Simulation summary

Within r²SCAN+rVV10, RbGeBr2Cl [P4/mmm] is found to have an energy above hull (E_hull) of 38 meV atom⁻¹, a cohesive energy per atom of 3.11 eV atom⁻¹ and a density of 3.80 g/cm^3.

Nb3S5 [P1] was studied in DFT-r2SCAN, where its maximum ρλ over the transport axes equals 544 ×10⁻¹⁶ Ω m².

Within PET-OMat-S (machine-learned potential), CrTe2F [R-3m] is found to have a C11 of 18.72 GPa, a C12 of 52.75 GPa, a C13 of 28.34 GPa, a C33 of 128.2 GPa and a C44 of 1.27 GPa.

NiAu2GaO4 [P-3m1] was studied in DFT-r2SCAN, where its Neel temperature equals 71 K, its TMF equals 127 K, its magnon bandwidth equals 138 meV and its maximum magnon velocity equals 29 km s⁻¹.

Within DFT-r2SCAN, CoRuAl2 [P4/mmm] is found to have a reflectivity (450 nm) of 46 %, a reflectivity (550 nm) of 50 %, a reflectivity (633 nm) of 45 % and a reflectivity (650 nm) of 44 %.

NbN(100) [Fm-3m] deposited on YF3(010) [Pnma] was studied in r²SCAN+rVV10, where its shortest distance across the interface equals 2.32 Å and its potential step due to the interface dipole equals 0.09 eV.

Within DFT-r2SCAN, fergusonite neodymium orthoniobate is found to have a density of 6.22 g/cm^3 and a ΔE vs. competing phases of -95 meV atom⁻¹.

Within r²SCAN+rVV10 with HSE06 band edges, CaSb2O6(11-20) [P-31m] on a SnO2(100) [P4_2/mnm] substrate is found to have a barrier height for holes going from CaSb2O6 to SnO2 of 0.01 eV and a barrier height for electrons going from SnO2 to CaSb2O6 of 1.96 eV.

Within r²SCAN+U, Ti2V(PO4)3 [R-3c] is found to have an energy above hull (E_hull) of 15 meV atom⁻¹ and a density of 3.23 g/cm^3.

Within r²SCAN+rVV10, Ta6RuCo [Pm-3] is found to have an E_f of -0.16 eV atom⁻¹.

Within DFT-HSE06, F on S's site in CdGa4As4S [R3m] is found to have a (1-/1+) charge transition level above the VBM of 1.12 eV and a (1-/1+) charge transition level below the CBM of 0.12 eV.

scheelite-type calcium selenate (at 300 K) was studied in DFT-r2SCAN, where its lattice contribution to the thermal conductivity equals 4.2 W/m·K, its kL (no isotope scattering) equals 4.3 W/m·K, its κph with boundary scattering for 100 nm grains equals 3.5 W/m·K, its lattice contribution to the thermal diffusivity equals 1.7 mm²/s, its volumetric heat capacity at constant volume equals 2.45 MJ/(m³ K) and its Cv-weighted anharmonic phonon linewidth as % of frequency equals 1.7.

C18H30CdN4O6S2 [P-1] was studied in r²SCAN+rVV10, where its energy above hull (E_hull) equals 168 meV atom⁻¹, its cohesive energy per atom equals 4.45 eV atom⁻¹ and its density equals 1.77 g/cm^3.

Within DFT-r2SCAN, Zr2CuZn3 [P6_3/mmc] is found to have a Zr 4d partial density of states at the Fermi level per eV per Zr atom of 0.81, a Cu 3d partial density of states at the Fermi level per eV per Cu atom of 0.13 and a Zn 3d partial density of states at the Fermi level per eV per Zn atom of 0.013.

Within r²SCAN+U, Rb2NpBr4Cl2 [C2/m] is found to have a magnetic moment per atom of 0.00 μB/atom.

Within r²SCAN+rVV10, I41/a NbO2(101) on P4/nmm Ba2OTe(001) is found to have an ideal work of separation (W_sep) of 0.70 J/m2, a shortest distance across the interface of 2.57 Å and a potential step due to the interface dipole of 1.16 eV.

Sr4SnTe5 [I4/mmm] (+0.75% uniaxial strain along [001]) was studied in GW (G0W0@PBE), where its calculated smallest direct gap equals 1.219 eV.

Within r²SCAN+rVV10, Rb2RhI2Br4 [Fmmm] is found to have a magnetic moment per atom of 0.11 μB/atom.

The (321) surface of CaCu3V4O12 [Im-3] was studied in DFT-r2SCAN, where its γ_surf equals 1.06 J/m2.

SrHgRuO5 [P6_3/m] was studied in DFT-r2SCAN, where its absolute value of the spin moment μS at the Ru site (SOC included) equals 0.84 μ_B.

Within PBE0, C on N's site next to a vacancy of Al in wurtzite AlN [P63mc] (remark: C_N–v_Al(-4) may not be converged; C_N–v_Al can rearrange into a lower defect) is found to have a (4-/3-) charge transition level above the VBM of 5.09 eV.

Ba2AtBr3 [P-4m2] was studied in r²SCAN+rVV10, where its n-type DOS effective mass equals 0.41 m_0, its effective density of states in the conduction band at 300 K equals 6.6e+18 cm⁻³, its energy difference between the first and second conduction bands equals 0.00 eV, its hole effective mass mp* equals 1.0 m_0, its hole DOS mass mdh equals 3.9 m_0 and its valence band effective density of states Nv at 300 K equals 1.9e+20 cm⁻³.

Within DFT-r2SCAN, Ta3VW2 [P4/mmm] is found to have a tantalum 5d occupation number per atom of 4.0, a Ta 5d-band center vs. EF (occupied states) of -2.12 eV, a vanadium 3d occupation number per atom of 3.8, a V 3d-band center vs. EF (occupied states) of -1.58 eV, a tungsten 5d occupation number per atom of 5.0 and a W 5d-band center vs. EF (occupied states) of -2.08 eV.

A random mixed crystal of Cd0.893Mg0.107SiAs2 [I-42d] was studied in DFT-r2SCAN, where its mean nearest-neighbour Cd–As distance equals 2.65 Å and its mean nearest-neighbour Mg–As distance equals 2.61 Å.

Electrons in NH4La(SO4)2 [P21/m] was studied in r²SCAN+SOC (remark: The electrons are so heavy that they may hop rather than move in bands, which the calculation assumes), where its thermoelectric power at 900 K and a carrier density of 1e+18 cm⁻³ equals -900 μV K⁻¹, its thermoelectric power at 900 K and a carrier density of 1e+19 cm⁻³ equals -702 μV K⁻¹, its thermoelectric power at 900 K and a carrier density of 1e+20 cm⁻³ equals -503 μV K⁻¹ and its thermoelectric power at 900 K and a carrier density of 1e+21 cm⁻³ equals -304 μV K⁻¹.

Se on O's site in amorphous Ta2O5 (mean over sites) was studied in DFT-r2SCAN (remark: the same calculation in HSE06 failed its lab check; a learned potential made the glass), where its (1+/2+) charge transition level above the VBM equals 2.30 eV, its (0/1+) charge transition level above the VBM equals 1.56 eV, its (1-/0) charge transition level above the VBM equals 3.70 eV and its (0/2+) charge transition level above the VBM equals 1.93 eV.

Experimentally, InPO4 (Cmcm) has a density of 4.9 g/cm³. InPO4 (indium orthophosphate) [I-4] was studied in DFT-r2SCAN, where its energy above hull (E_hull) equals 122 meV atom⁻¹, its cohesive energy per atom equals 4.99 eV atom⁻¹ and its density equals 3.35 g/cm^3.

The Mg_{B}-C_{B} complex in zinc-blende boron nitride was studied in DFT-HSE06, where its metastable (1-/0) charge transition level above the VBM equals 5.64 eV, its metastable (1-/0) charge transition level below the CBM equals 0.16 eV, its metastable (2-/1-) charge transition level above the VBM equals 5.40 eV and its metastable (2-/1-) charge transition level below the CBM equals 0.40 eV.

Cr on Li's site in Li8PbO6 [R-3] (site 18f at 0.02 0.37 0.88) was studied in r²SCAN with HSE06 band edges (remark: further charges may be stable), where its zero-phonon energy for hole capture at a centre of charge +2 equals 2.45 eV, its dFC (hole capture, initial charge state +2) equals 1.09 eV, its ⟨ħω⟩ (h⁺ capture, initial q = +2) equals 64 meV, its Huang–Rhys factor S (lower bound, hole capture, q = +2) equals 17.0, its classical barrier for nonradiative hole capture in charge state +2 equals 0.42 eV and its PL peak position for radiative hole capture by the +2 charge state equals 1.36 eV.

Within DFT-r2SCAN, La14YIn [P4/mmm] is found to have a lanthanum 5d occupation number per atom of 2.3, a La 5d-band center vs. EF (occupied states) of -0.91 eV, a lanthanum 4f occupation number per atom of 0.1, a La 4f-band center vs. EF (occupied states) of -0.58 eV, an yttrium 4d occupation number per atom of 1.8 and an Y 4d-band center vs. EF (occupied states) of -0.78 eV.

Within DFT-r2SCAN, the (100) surface of Sr4Mg3Ag [P4/mmm] (ending in 4 Sr over Mg3Ag and, on the other side, ending in Mg3Ag over 4 Sr) is found to have a mean surface energy γ of 0.62 J/m2 and an average isotropic surface stress (positive = tensile) of 0.4 N/m.

Within DFT-r2SCAN, BaSrCuGe3 [Fmmm] is found to have a wavelength at the reflectance minimum of 420 nm and a reflectance at the dip minimum of 38 %.